Simulation summary

L21 YAg₂In | HISS | density of states within about 0.4 eV of the Fermi level 0.267 states/eV per atom
ordered Hf₀.₅Ti₀.₅N (P-3m1), point defect Ta(Hf) (site 2 of 2), Ta doping level: 16.7% | LDA (VWN) | density of states within about 0.4 eV of the Fermi level 0.377 states/eV per atom
titanium copper gallium nitride Ti₄CuGaN₂ (P-6m2), point defect Ga(N)⁰, 32 atoms/cell | LDA | density of states within about 0.4 eV of the Fermi level 0.620 states/eV per atom
Pt₃Au intermetallic (C2/m) | r2SCAN | density of states within about 0.4 eV of the Fermi level 1.113 states/eV per atom